{"formula": "C6H10Cl2Cu2N2O2", "sg": "C2/c", "xc": "r2SCAN+rVV10", "size of the Cu NMR quadrupolar coupling CQ [MHz]": 28.3, "highest ν_NQR(Cu) [MHz]": 14.5, "O-site Vzz [×10²¹ V/m²]": -3.66, "O-site field-gradient asymmetry parameter": 0.24, "size of the O NMR quadrupolar coupling CQ [MHz]": 2.26, "highest ν_NQR(O) [MHz]": 0.672}
{"formula": "Al3 Hf1 Pd1 Rh2 Zr2", "sg": "Amm2", "xc": "r²SCAN", "size of the Pd NMR quadrupolar coupling CQ [MHz]": 123, "highest ν_NQR(Pd) [MHz]": 36.8}
{"formula": "C12H16Cs2N12O16Zn", "sg": "C2/m", "xc": "r2SCAN+rVV10", "size of the Zn NMR quadrupolar coupling CQ [MHz]": 4.72, "highest ν_NQR(Zn) [MHz]": 1.33}
{"formula": "Hg1 O2 Rb6", "sg": "P-31m", "xc": "r2SCAN+rVV10", "size of the O NMR quadrupolar coupling CQ [MHz]": 0.332, "highest ν_NQR(O) [MHz]": 0.100}
{"formula": "Au1 Ba2 Cu1 Sb2", "sg": "P-6m2", "xc": "r2SCAN+rVV10", "size of the Cu NMR quadrupolar coupling CQ [MHz]": 41.9, "highest ν_NQR(Cu) [MHz]": 20.9}
{"formula": "Cs1 Cu1 I8 Mn2", "sg": "P-3", "xc": "r2SCAN+U+rVV10", "size of the Cu NMR quadrupolar coupling CQ [MHz]": 1.90, "highest ν_NQR(Cu) [MHz]": 0.949, "Mn-site Vzz [×10²¹ V/m²]": -0.58, "Mn-site field-gradient asymmetry parameter": 0.00, "size of the Mn NMR quadrupolar coupling CQ [MHz]": 4.67, "highest ν_NQR(Mn) [MHz]": 1.40}
{"formula": "Co1 Mn2 Zn1", "sg": "P4mm", "xc": "r²SCAN", "size of the Zn NMR quadrupolar coupling CQ [MHz]": 3.12, "highest ν_NQR(Zn) [MHz]": 0.936}
{"formula": "Cl6 Na2 Rb1 Tl3", "sg": "C2/m", "xc": "r2SCAN+rVV10", "size of the Na NMR quadrupolar coupling CQ [MHz]": 1.55, "highest ν_NQR(Na) [MHz]": 0.794}
{"formula": "O8 Sc1 Se2 V1", "sg": "P21/c", "xc": "r²SCAN", "size of the V NMR quadrupolar coupling CQ [MHz]": 5.37, "highest ν_NQR(V) [MHz]": 1.15}
{"formula": "SrScIn", "sg": "P63/mmc", "xc": "r²SCAN", "size of the Sc NMR quadrupolar coupling CQ [MHz]": 15.7, "highest ν_NQR(Sc) [MHz]": 3.37, "In-site Vzz [×10²¹ V/m²]": 12.3, "In-site field-gradient asymmetry parameter": 0.00, "size of the In NMR quadrupolar coupling CQ [MHz]": 230, "highest ν_NQR(In) [MHz]": 38.3}
{"formula": "Li2 Na1 Sb2 Y1", "sg": "P-3m1", "xc": "r²SCAN", "size of the Li NMR quadrupolar coupling CQ [MHz]": 0.050, "highest ν_NQR(Li) [MHz]": 0.025, "Y-site Vzz [×10²¹ V/m²]": -0.85, "Y-site field-gradient asymmetry parameter": 0.00, "Sb-site Vzz [×10²¹ V/m²]": 1.18, "Sb-site field-gradient asymmetry parameter": 0.00}
{"formula": "LiLaO2", "sg": "P21/c", "xc": "r²SCAN", "size of the La NMR quadrupolar coupling CQ [MHz]": 36.9, "highest ν_NQR(La) [MHz]": 7.17}
{"formula": "LiLa2Pt4Si3", "sg": "P-4m2", "xc": "r²SCAN", "size of the La NMR quadrupolar coupling CQ [MHz]": 35.0, "highest ν_NQR(La) [MHz]": 7.51}
{"formula": "Ba(XeF2)5(AsF6)2", "sg": "Fmmm", "xc": "r²SCAN", "size of the As NMR quadrupolar coupling CQ [MHz]": 21.3, "highest ν_NQR(As) [MHz]": 10.7}
{"formula": "Ge2 In1 Pt2", "sg": "C2/m", "xc": "r²SCAN", "size of the Ge NMR quadrupolar coupling CQ [MHz]": 28.2, "highest ν_NQR(Ge) [MHz]": 4.54}
{"formula": "Be2 Cl5 Cs1", "sg": "C2", "xc": "r2SCAN+rVV10", "size of the Be NMR quadrupolar coupling CQ [MHz]": 0.357, "highest ν_NQR(Be) [MHz]": 0.181}